Simulation summary

* Ba5Bi2Te2 (space group R3, #146): r²SCAN+rVV10 unit cell volume (hexagonal axes, 81 atoms) 3455 Å³
* LiAuIn2 (space group Fm-3m, #225): r²SCAN+rVV10 cell volume 305.8 Å³, number of atoms in the cell 16, volume per atom 19.11 Å³
* Mg5VRh6 (space group Cmmm, #65): r2SCAN volume of the unit cell (Z = 2) 347.0 Å³
* Sc3TaO7 (space group C2221, #20): PBEsol conventional cell volume (44 atoms) 508.6 Å³
* Ba3Ta2Se9 (space group P21/c, #14): r²SCAN+D4 cell volume V (Z = 4) 1614 Å³
* CdHg3SSeTe2 (space group Cm): r2SCAN unit cell volume 502.1 Å³, number of formula units Z 2
* Ge2STeSe2 (space group Cm, #8): r²SCAN+D3(BJ) volume of the conventional unit cell (12 atoms) 367.7 Å³
* SrPu2O4 (space group Pnma, #62): r2SCAN cell volume (Z = 4) 436.0 Å³
* La2MnSi2H2 (space group Cmcm): r2SCAN cell volume 494.8 Å³, number of formula units Z 4
* CaU4O13 (space group P-1): r2SCAN cell volume 280.8 Å³, number of atoms in the cell 18
* antimony sulfide (Sb2S3) (space group R-3c, #167): r2SCAN cell volume (hexagonal axes, Z = 6) 842.7 Å³
* ordered Sc0.0625Ga0.9375N (space group P3m1, #156): r²SCANh volume of the conventional unit cell 367.0 Å³, number of atoms in the cell 32